First-principles data

* tetragonal Li2HgI4 in I-4, no. 82: HSE06 calculated band gap 3.14 eV
* Be2C in Fm-3m, +0.8% biaxial strain in the (001) plane: HSE06@PBE calculated band gap 1.78 eV
* berndtite (SnS2) in P-3m1, no. 164, -1.5% biaxial strain in the (0001) plane: LDA (VWN) calculated band gap 1.16 eV [experiment: SnS2 (P-3m1): band gap = 2.2 eV (n-type)]
* tetragonal Be4BP in I4_1/amd, no. 141: HSE06 calculated band gap 0.13 eV